Computed values

Pb<sub>Nb</sub> in β-Nb<sub>2</sub>C (1-in-18 replacement) was studied in HSE06, where its density of electronic states g(E) within roughly 0.4 eV on either side of the Fermi level equals 0.338 states/eV per atom.
Cu4Ag2PdIn3Sn2 in Pm (+3% uniaxial strain along [001], other dimensions held) was studied in PBEsol, where its density of electronic states g(E) within roughly 0.4 eV on either side of the Fermi level equals 0.364 states/eV per atom and its uniaxial stress (+ tensile, − compressive) equals 2.946 GPa.
MgNi2Ga in Pm-3m was studied in r²SCAN+rVV10, where its density of electronic states g(E) within roughly 0.4 eV on either side of the Fermi level equals 0.527 states/eV per atom.
Neutral Ni<sub>Pd</sub> in Ni<sub>2</sub>PdS<sub>4</sub> in I4<sub>1</sub>/amd, #141 (supercell size: 28 atoms) was studied in N12, where its density of electronic states g(E) within roughly 0.4 eV on either side of the Fermi level equals 0.626 states/eV per atom.
Within PBEsol, neutral Zn<sub>Ru</sub> (next to 6 Ru, 6 Ti and 2 Zn) in ZnRu<sub>6</sub>Ti<sub>5</sub> in Immm, #71 (supercell size: 24 atoms) is found to have a density of electronic states g(E) within roughly 0.4 eV on either side of the Fermi level of 0.426 states/eV per atom.
Au<sub>Ru</sub> in RuLaSi<sub>2</sub> in P2<sub>1</sub>/m, #11 (1-in-8 replacement) was studied in r²SCAN, where its density of electronic states g(E) within roughly 0.4 eV on either side of the Fermi level equals 0.376 states/eV per atom.
V substituting for Ta in Ta2GaC MAX phase in P63/mmc (1 in 16) was studied in r²SCAN, where its density of electronic states g(E) within roughly 0.4 eV on either side of the Fermi level equals 0.360 states/eV per atom.
Al<sub>7</sub>NiRh<sub>2</sub>Ru<sub>4</sub> in C2/m, #12 (P = 12 GPa) was studied in HISS, where its density of electronic states g(E) within roughly 0.4 eV on either side of the Fermi level equals 0.175 states/eV per atom.
SrHg2Al2 in Fmmm was studied in HSE06, where its density of electronic states g(E) within roughly 0.4 eV on either side of the Fermi level equals 0.336 states/eV per atom and its highest Γ-point phonon frequency of the simulation cell equals 233.3 cm⁻¹.
Within HSE06, Mg<sub>Ca</sub> in Cu<sub>3</sub>CaS<sub>3</sub> in R-3, #148 (1-in-4 replacement) is found to have a density of electronic states g(E) within roughly 0.4 eV on either side of the Fermi level of 0.463 states/eV per atom.
Within PBEsol, Cr<sub>Co</sub> in L12 Co<sub>3</sub>Ta in Pm-3m, #221 (1-in-24 replacement) is found to have a density of electronic states g(E) within roughly 0.4 eV on either side of the Fermi level of 1.052 states/eV per atom, a spin polarization near E<sub>F</sub> of 2.67 % and a maximum local spin moment of 1.585 μ_B.
TaMo3S6Se2 in P-6m2 was studied in MVS, where its density of electronic states g(E) within roughly 0.4 eV on either side of the Fermi level equals 0.171 states/eV per atom.
Within AM05, NiSi2P3 in Cm is found to have a density of electronic states g(E) within roughly 0.4 eV on either side of the Fermi level of 0.315 states/eV per atom.
Within TASK, Fe4GaAl5 in P4/mmm (spins alternating (110) planes) is found to have a density of electronic states g(E) within roughly 0.4 eV on either side of the Fermi level of 0.529 states/eV per atom and a maximum local spin moment of 2.176 μ_B.
Within r²SCAN, Sr2Pt6BC in P4mm (2 + 2 superlattice) is found to have a density of electronic states g(E) within roughly 0.4 eV on either side of the Fermi level of 0.257 states/eV per atom.
Within r²SCAN, neutral Va<sub>N</sub> (site 1 of 3) in Zr<sub>7</sub>CN<sub>6</sub> in C2/m, #12 (supercell size: 42 atoms) is found to have a density of electronic states g(E) within roughly 0.4 eV on either side of the Fermi level of 0.311 states/eV per atom.
Within r²SCAN-L, Ir<sub>2</sub>LaB<sub>2</sub>N in Fmmm, #69 is found to have a density of electronic states g(E) within roughly 0.4 eV on either side of the Fermi level of 0.185 states/eV per atom.
Within HLE17, Au<sub>Al</sub> (site 5 of 5) in Al<sub>3</sub>Ti in I4/mmm, #139 (with 2.08% gold) is found to have a density of electronic states g(E) within roughly 0.4 eV on either side of the Fermi level of 0.455 states/eV per atom.
IrV<sub>2</sub>Ti in F-43m, #216 was studied in r²SCAN, where its density of electronic states g(E) within roughly 0.4 eV on either side of the Fermi level equals 0.824 states/eV per atom.
Within LDA, Ni<sub>4</sub>Ti<sub>4</sub>GeSi<sub>3</sub> in Pm, #6 (+1% strain applied along the [100] axis) is found to have a density of electronic states g(E) within roughly 0.4 eV on either side of the Fermi level of 0.534 states/eV per atom.
Within r²SCAN, Ti<sub>3</sub>V<sub>2</sub>Si<sub>4</sub> in P2<sub>1</sub>/c, #14 (under biaxial strain of +0.75% in the (001) plane) is found to have a density of electronic states g(E) within roughly 0.4 eV on either side of the Fermi level of 0.487 states/eV per atom, an energy relative to the unstrained structure of 1.760 meV/atom and a mean biaxial stress (tension positive) of 2.696 GPa.
PbPr2Sc2O7 in I4/mmm was studied in BEEF-vdW, where its density of electronic states g(E) within roughly 0.4 eV on either side of the Fermi level equals 0.661 states/eV per atom, its spin polarization near E<sub>F</sub> equals 99.88 % and its maximum local spin moment equals 1.896 μ_B.
TaPtSe4 in P2/m was studied in HSE06+D3(BJ) (remark: doubtful: the cell's symmetry or starting geometry may have kept it from a lower structure), where its density of electronic states g(E) within roughly 0.4 eV on either side of the Fermi level equals 0.339 states/eV per atom.
Nb<sub>3</sub>Si<sub>4</sub>C<sub>7</sub> in R3m, #160 was studied in SOGGA, where its density of electronic states g(E) within roughly 0.4 eV on either side of the Fermi level equals 0.368 states/eV per atom.